Calculated properties

Calculations on alpha-Si$_{3}$N$_{4}$ (P31c, no. 159) (for T = 300 K) with r2SCAN yield a median free path ℓ of the phonons that carry heat of 660 nm, a median group velocity v$_{g}$ of the heat carriers of 6.3 km/s and a κ-weighted median phonon relaxation time of 92 ps.